First-principles data

When In5SnSb3Te [P1] is calculated with r2SCAN+D3(BJ)-ATM, the unit cell volume is 352.7 Å³ and the number of atoms in the cell is 10.

When Pt is calculated with PET-OMat-S (machine-learned potential), the unit cell volume (4 atoms) is 62.51 Å³ and the volume per atom is 15.63 Å³.

When Sc2InAl2N5 [R3m] is calculated with MACE-MPA-0+D3(BJ) (machine-learned potential), the volume of the unit cell (hexagonal axes) is 310.4 Å³ and the number of atoms in the cell is 30.

When InGaAs2 [Cm] is calculated with LDA, the unit cell volume is 594.7 Å³ and the number of formula units Z is 6.

We ran HSE06 on Li2Ga2S3Te [C2] and found that its conventional cell volume (16 atoms) is 354.7 Å³.

We ran r2SCAN on Y2NiIn2Sn4 [Cmmm] and found that its volume of the unit cell is 434.2 Å³, its number of atoms in the cell is 18 and its volume per atom is 24.12 Å³.

When KBiF6 [R-3] is calculated with BLYP+U, the volume of the conventional unit cell (hexagonal axes) is 432.7 Å³ and the number of formula units Z is 3.

When LuInO3 [Pnma] is calculated with SevenNet-0 (machine-learned potential), the conventional cell volume is 260.4 Å³ and the number of formula units Z is 4.

We ran r2SCAN on Au2Hf2O5 [P2/m] and found that its unit cell volume is 1016 Å³, its number of atoms in the cell is 72 and its volume per atom is 14.11 Å³.

When Pb2ZrTiO6 [Pmm2] is calculated with PBE, the unit cell volume (10 atoms) is 144.0 Å³.

When Ni4SiGe3 [Cm] is calculated with MACE-MPA-0 (machine-learned potential), the unit cell volume is 212.8 Å³ and the number of formula units Z is 2.

We ran non-SCC DFTB (tight binding) on SiO2 [P1] and found that its unit cell volume (12 atoms) is 194.5 Å³ and its volume per atom is 16.20 Å³.

When Bi2O2Se [I4/mmm] is calculated with r2SCAN, the conventional cell volume (10 atoms) is 186.6 Å³.

We ran PET-OMAD-S (machine-learned potential) on SrCaSi [Pnma] and found that its unit-cell volume is 350.2 Å³ and its number of atoms in the cell is 12.

We ran r2SCAN on CaMg2As2 [P-3m1] and found that its unit cell volume is 116.4 Å³, its number of atoms in the cell is 5 and its volume per atom is 23.29 Å³.

We ran r2SCAN+rVV10 on NaZnBi [P63mc] and found that its conventional cell volume (6 atoms) is 143.9 Å³ and its volume per atom is 23.98 Å³.

We ran r2SCAN+rVV10 on GaAlP2 [I-42d] and found that its cell volume V is 324.5 Å³ and its number of formula units Z is 4.

We ran r2SCAN on NaY3Se4 [Pm-3m] and found that its unit-cell volume (8 atoms) is 192.1 Å³.

We ran r2SCAN on Ba2CdBi2 [Cmc21] and found that its conventional cell volume is 806.9 Å³ and its number of formula units Z is 4.

We ran PBEsol on Y2TaNbO8 [Immm] and found that its cell volume V is 314.6 Å³ and its number of formula units Z is 2.

When La2O2Te [I4/mmm] is calculated with PBE, the cell volume V (10 atoms) is 225.7 Å³ and the volume per atom is 22.57 Å³.

We ran r2SCANh on cubic Hf3N4 and found that its volume of the unit cell (28 atoms) is 300.7 Å³.

When LaAuCuGa2 [P4/nmm] is calculated with PET-OMat-S (machine-learned potential), the unit-cell volume is 198.9 Å³ and the number of atoms in the cell is 10.

We ran r2SCAN on CoSn2 [I4/mcm] and found that its unit cell volume is 216.2 Å³ and its number of atoms in the cell is 12.